First-principles data

When hexagonal Mg2Ge3O8 (space group P6_3mc) is calculated with r2SCAN meta-GGA, the shear modulus G is 79 GPa and the Young's modulus E is 204 GPa.
When a Sn substitutional on Sb in tetragonal AlPd2Ti2Sb (space group I-42d) (in the growth that favours it most) is calculated with r²SCAN with HSE06 band edges, the E_form (EF at midgap) is 0.46 eV.
We ran HSE06 hybrid DFT on rhombohedral USc3Rb4Te8 (space group R-3m) and found that its theoretical bandgap is 1.05 eV.
We ran r2SCAN meta-GGA on rhombohedral ReAgBr6 (space group R-3) and found that its TC is 282 K, its mean-field ordering temperature is 350 K, its θCW is 350 K and its energy span of the magnon dispersion is 119 meV.
We ran r2SCAN meta-GGA on monoclinic Sn2Ga2Ca3 (space group C2/m) and found that its electric field gradient (EFG) Vzz at gallium nuclei is 1.49 ×10²¹ V/m², its asymmetry parameter of the electric field gradient at Ga is 0.39, its abs(CQ) for Ga is 6.16 MHz, its highest-frequency Ga NQR line is 3.16 MHz, its electric field gradient (EFG) Vzz at tin nuclei is 14.8 ×10²¹ V/m² and its asymmetry parameter of the electric field gradient at Sn is 0.33.
When ZnMoO4 (space group P-1) (at 300 K) is calculated with r2SCAN meta-GGA, the b-axis κph within one 100 nm crystallite is 1.1 W/(m·K).
When rhombohedral Pb4GeS2Se3 (space group R-3m) (-1.5% biaxial strain in the (11-20) plane, other dimensions held) is calculated with DFT (PBEsol), the E_strain is 5.217 meV per atom and the mean in-plane stress (negative in compression) is -2.229 GPa.
We ran HSE06 hybrid DFT on S vacancy in La3MgAlS7 (space group P63) (site 6c at 0.1 0.58 0.27) and found that its E(+2/0) - E_VBM is 2.25 eV, its E_CBM - E(+2/0) is 1.12 eV, its E(0/−1) - E_VBM is 3.36 eV and its E_CBM - E(0/−1) is 0.01 eV.
When Tl2LaYS4 (space group P2/m) is calculated with r²SCAN+rVV10 shifted to the HSE06 gap, the theoretical optical absorption onset relative to Eg is 0.94 eV, the optical absorption edge at 10 μm⁻¹ (direct transitions only) is 3.76 eV, the direct optical absorption coefficient α at λ = 589 nm is 0.00 per μm and the ideal solar cell efficiency for a 0.5 μm thick absorber with direct absorption only is 2.9 %.
When tetragonal Au3Ta (space group P4/mmm) is calculated with r2SCAN meta-GGA, the Ta 5d PDOS at EF (states/eV/Ta atom) is 1.12 and the Au 5d PDOS at EF (states/eV/Au atom) is 0.12.
When B3AlN3As (space group Pm) is calculated with HSE06 hybrid DFT, the ΔEf is -0.53 eV per atom.
We ran r²SCAN, from the Fermi surface on tetragonal NbSe4 (space group P4/mcc) and found that its average plasma frequency is 2.87 eV.
We ran r2SCAN meta-GGA on orthorhombic Sn2AgSr (space group Cmcm) and found that its first-neighbor distance r(Ag–Sn) is 2.69 Å and its first-neighbor distance r(Sr–Ag) is 3.55 Å.
We ran HSE06 hybrid DFT on ilmenite-type lithium metaarsenate and found that its ΔEf is -1.62 eV per atom.
When monoclinic Al2PtBr8 (space group C2/m) is calculated with r²SCAN+rVV10, the electron effective mass m* is 6.30 m_0.
We ran r²SCAN+rVV10 with HSE06 band edges on Zn on In's site in CuMgInTe3 (space group Cm) and found that its number of unpaired electrons (q = 0) is 1 and its number of unpaired electrons (q = -1) is 0.00.